* monoclinic Br6CdTlV [C2, #5]: HSE06 hybrid DFT computed direct band gap 2.22 eV, computed Eg^SOC 2.03 eV